First-principles data

| compound | symmetry | case | theory | remark | result |
|---|---|---|---|---|---|
| tetragonal Ti₄RhCo | P4/mmm, no. 123 | - | PBEsol+DMFT | - | largest paramagnetic-state d-shell local moment at long times 0.306 μB; max. d-shell μ_inst 1.647 μB; mass enhancement m*/m 1.312 |
| orthorhombic CuS₃Br | Pmna, no. 53 | - | DFT-r2SCAN | - | m_e* along c 0.61 mₑ; a-axis electron effective mass 0.97 mₑ; electron m* (∥ b) 1.4 mₑ |
| PdCu₃ (110)/ScAl₃N₄ (010) [wurtzite (11-20)] | - | - | r²SCAN+rVV10 | - | smallest cross-interface atomic separation 1.88 angstrom; interface dipole potential 0.780 eV |
| MgNi4Ag | F-43m | - | DFT-r2SCAN | - | reflectance at 450 nm 54 %; reflectance at 550 nm 59 %; reflectance at 633 nm 64 %; reflectance at 650 nm 64 % |
| tetragonal PdS₂O₇ | P-4n2, no. 118 | - | vdW-DF-cx | - | net spin moment 0.00 μB/atom |
| orthorhombic SrTeO₄ | Pbcn, no. 60 | - | DFT-r2SCAN | - | m_h* along a 1.8 mₑ; c-axis hole effective mass 4.5 mₑ; m_h* (∥ b) 21 mₑ |
| rhombohedral Na₂Sb₄O₁₁ | R-3c, no. 167 | - | DFT-HSE06 | - | electronic part of the relative permittivity (ε_el) 3.69; lowest optical phonon frequency at Γ 80 cm⁻¹; highest zone-centre phonon wavenumber with the longitudinal-optical (LO) correction 864 cm⁻¹ |
| cubic Au₇Pt | Fm-3m, no. 225 | - | DFT-PBEsol | - | lowest zone-centre optic mode frequency (negative when imaginary) 60.15 cm⁻¹; electron-phonon coupling parameter 0.139; 300 K electron mean free path 34.02 nm |
| non-crystalline La₀.₆₁Hf₀.₃₉O₁.₀₇N₀.₄₂ | - | - | r²SCAN with HSE06's shift | a learned potential made the glass | computed optical band gap (Tauc) 3.34 eV; optical constant n at 633 nm 2.263 |
| orthorhombic InS | Pnnm, no. 58 | - | DFT-r2SCAN | - | shear modulus 20 GPa; Young's modulus of elasticity 47 GPa |
| tetragonal Sc₂HfAs₃ | I4/mmm, no. 139 | - | DFT-r2SCAN | - | real part ε_1 of the complex permittivity for 633 nm light 8.0; imaginary relative permittivity (2nk) at 633 nm 10 |
| tetragonal Mg₂TiRh₄Sn | P4/mmm, no. 123 | - | DFT-r2SCAN | - | mean Bader basin volume V_Bader of Mg 5.0 Å^3; mean Bader basin volume V_Bader of Ti 9.5 Å^3; mean Bader basin volume V_Bader of Rh 20.9 Å^3; mean Bader basin volume V_Bader of Sn 16.6 Å^3 |
| orthorhombic HfRhSi | Pnma, no. 62 | (001) surface, 11.1 Å thick film | DFT-r2SCAN | - | electronic density of states near the Fermi level (within about 0.2 eV) 0.736 states/eV per atom |
| tetragonal KNaNdTaO₅ | P4/nmm, no. 129 | Na_K, growth conditions most conducive to defect formation | r²SCAN with HSE06 band edges | - | energy of formation for net charge 0 with the electron chemical potential at the VBM 0.52 eV |
| AgPdF4 | P21/c | - | r²SCAN shifted to the HSE06 gap | - | computed excess of the optical onset over the energy gap 0.14 eV; threshold energy for direct absorption of 10 per micrometer 1.61 eV; direct absorption coefficient at 589 nm 21 per μm; maximum theoretical PV efficiency for a 0.5-micrometer-thick absorber (direct absorption only) 29.4 % |
| amorphous Ge36As27P7Te30 | - | - | r²SCAN with HSE06's shift | a learned potential made the glass | optical constant n at 1550 nm 4.464 |
| LiCdInCl6 | P-31c | - | DFT-r2SCAN | - | energy above the convex hull 27 meV/atom; E_coh 2.94 eV/atom; density ρ 3.59 g/cm^3 |
| NASICON-type MgTi₄(PO₄)₆ | - | - | DFT-r2SCAN | - | mean on-site interatomic force constant (IFC) for Mg 109 N/m; mean on-site interatomic force constant (IFC) for Ti 410 N/m; mean on-site interatomic force constant (IFC) for P 984 N/m; mean on-site interatomic force constant (IFC) for O 355 N/m |
| MgRh4Zn7 | P-1 | - | DFT-r2SCAN | - | Rh-4d N(E_F) per eV per Rh atom 0.47; Zn-3d N(E_F) per eV per Zn atom 0.009 |
| double perovskite CaMnTi₂O₆ | P4₂mc, no. 105 | - | r²SCAN+U | - | rms displacement of Ca along c at 298 K 0.069 angstrom; root mean square atomic displacement (Ca, ⊥ c, 298 K) 0.093 angstrom; rms displacement of Mn along c at 298 K 0.095 angstrom; root mean square atomic displacement (Mn, ⊥ c, 298 K) 0.081 angstrom; rms displacement of Ti along c at 298 K 0.064 angstrom; root mean square atomic displacement (Ti, ⊥ c, 298 K) 0.063 angstrom |
| InSn2Bi | I4/mmm | - | r²SCAN+rVV10 | - | electric field gradient (EFG) V_zz at bismuth nuclei -11.5 ×10²¹ V/m²; EFG asymmetry parameter η at the Bi site 0.00; magnitude of C_Q(Bi) 117 MHz; highest NQR transition frequency for Bi 19.5 MHz |
| vacancy-ordered double perovskite Rb₂PtCl₆ | Fm-3m, no. 225 | +1% biaxial (001) strain at constant perpendicular cell length | DFT-r2SCAN | doubtful | directionally averaged hole effective mass (harmonic mean) 2.823 mₑ |
| tetragonal Zn₃MnSe₄ | I-42m, no. 121 | (110) surface, top layer ZnMnSe₂, then Zn₂Se₂, from the bulk band edges | DFT-HSE06 | - | E_vac − E_CBM 3.68 eV |
| amorphous Hf63Ti27Ta10 oxide | - | - | r²SCAN+rVV10 | a learned potential made the glass | density ρ 7.95 g/cm^3 |